Computed values

* BaH₂TeO₂F₄ in Pmn2₁, electrons as charge carriers: HSE06 + spin-orbit coupling maximum power factor per unit relaxation time (PF/τ) at 300 K 15 ×10¹⁰ W/(m K² s), maximum power factor per unit relaxation time (PF/τ) at 600 K 20 ×10¹⁰ W/(m K² s), maximum power factor per unit relaxation time (PF/τ) at 900 K 20 ×10¹⁰ W/(m K² s)
* Zn₂TiO₄ in Fd3̄m, hole transport: r²SCAN + spin-orbit coupling maximum power factor per unit relaxation time (PF/τ) at 300 K 16 ×10¹⁰ W/(m K² s), maximum power factor per unit relaxation time (PF/τ) at 600 K 48 ×10¹⁰ W/(m K² s), maximum power factor per unit relaxation time (PF/τ) at 900 K 63 ×10¹⁰ W/(m K² s)
* SrMg2WN4 in Pmn21, electrons: r²SCAN + spin-orbit coupling maximum power factor per unit relaxation time (PF/τ) at 300 K 4.4 ×10¹⁰ W/(m K² s), maximum power factor per unit relaxation time (PF/τ) at 600 K 11 ×10¹⁰ W/(m K² s), maximum power factor per unit relaxation time (PF/τ) at 900 K 19 ×10¹⁰ W/(m K² s)
* Cu₂GaAlTe₄ in I4̄2m, hole transport: HSE06 + spin-orbit coupling maximum S²σ/τ at 600 K for abs(S) ≥ 100 μV/K 17 ×10¹⁰ W/(m K² s), maximum S²σ/τ at 900 K for abs(S) ≥ 100 μV/K 38 ×10¹⁰ W/(m K² s)
* La₃AlO₆ in Cmc2₁, hole transport: r²SCAN + spin-orbit coupling maximum power factor per unit relaxation time (PF/τ) at 300 K 8.0 ×10¹⁰ W/(m K² s), maximum power factor per unit relaxation time (PF/τ) at 600 K 11 ×10¹⁰ W/(m K² s), maximum power factor per unit relaxation time (PF/τ) at 900 K 13 ×10¹⁰ W/(m K² s)
* La₂NSeF in C2/m, electrons as charge carriers: HSE06 + spin-orbit coupling maximum power factor per unit relaxation time (PF/τ) at 300 K 5.9 ×10¹⁰ W/(m K² s), maximum power factor per unit relaxation time (PF/τ) at 600 K 15 ×10¹⁰ W/(m K² s), maximum power factor per unit relaxation time (PF/τ) at 900 K 22 ×10¹⁰ W/(m K² s)
* cubic Ag2O in Pn-3m, electrons: HSE06 + spin-orbit coupling maximum power factor per unit relaxation time (PF/τ) at 300 K 3.0 ×10¹⁰ W/(m K² s), maximum power factor per unit relaxation time (PF/τ) at 600 K 8.4 ×10¹⁰ W/(m K² s), maximum power factor per unit relaxation time (PF/τ) at 900 K 15 ×10¹⁰ W/(m K² s)
* zircon-type NbBO₄, electrons as charge carriers: HSE06 + spin-orbit coupling maximum power factor per unit relaxation time (PF/τ) at 300 K 19 ×10¹⁰ W/(m K² s), maximum power factor per unit relaxation time (PF/τ) at 600 K 34 ×10¹⁰ W/(m K² s), maximum power factor per unit relaxation time (PF/τ) at 900 K 40 ×10¹⁰ W/(m K² s)
* SbSeI in Pnma, hole transport: HSE06 + spin-orbit coupling maximum power factor per unit relaxation time (PF/τ) at 300 K 22 ×10¹⁰ W/(m K² s), maximum power factor per unit relaxation time (PF/τ) at 600 K 35 ×10¹⁰ W/(m K² s), maximum power factor per unit relaxation time (PF/τ) at 900 K 45 ×10¹⁰ W/(m K² s)
* Ba₂Sr₃CaMg₂Si₄O₁₆ in Pm, electrons as charge carriers: HSE06 + spin-orbit coupling maximum S²σ/τ at 600 K for abs(S) ≥ 100 μV/K 8.2 ×10¹⁰ W/(m K² s)
* KTlO₂ in R3̄m, hole transport: r²SCAN + spin-orbit coupling (remark: The undoped crystal's own electrons and holes change the coefficient by 10 μV/K or more up to 10¹⁸ per cm³ at 900 K, and the second set's often at heavier doping and lower temperature too. Those values hang on the gap, and on giving electrons and holes the same relaxation time. r2SCAN usually makes a gap too narrow. HSE06 gives these bands a gap of 2.04 eV) maximum power factor per unit relaxation time (PF/τ) at 300 K 41 ×10¹⁰ W/(m K² s), maximum power factor per unit relaxation time (PF/τ) at 600 K 59 ×10¹⁰ W/(m K² s), maximum power factor per unit relaxation time (PF/τ) at 900 K 62 ×10¹⁰ W/(m K² s)
* RbAgF₃ in I4/mcm, electrons as charge carriers: r²SCAN + spin-orbit coupling (remark: The undoped crystal's own electrons and holes change the coefficient by 10 μV/K or more up to 10²¹ per cm³ at 300 K, up to 10²¹ at 600 K and up to 10²¹ at 900 K, and the second set's often at heavier doping and lower temperature too. Those values hang on the overlap, and on giving electrons and holes the same relaxation time. r2SCAN can close a real gap. HSE06 gives these bands no gap) maximum power factor per unit relaxation time (PF/τ) at 300 K 1.2 ×10¹⁰ W/(m K² s), maximum power factor per unit relaxation time (PF/τ) at 600 K 1.1 ×10¹⁰ W/(m K² s), maximum power factor per unit relaxation time (PF/τ) at 900 K 0.15 ×10¹⁰ W/(m K² s)